Computed values

Within r2SCAN + spin-orbit coupling, Mn4Zn5 (I4/mmm) is found to have a MAE/V of -0.27 MJ/m³ and a MAE of -0.054 meV per magnetic atom.
Within r2SCAN+rVV10 with HSE06 band edges, a Fd-3m Si(100)/Fm-3m NaCl(100) stack, fit 2 is found to have an Ev(film) - Ev(substrate) of 3.57 eV and an Ec(film) - Ec(substrate) of -2.00 eV.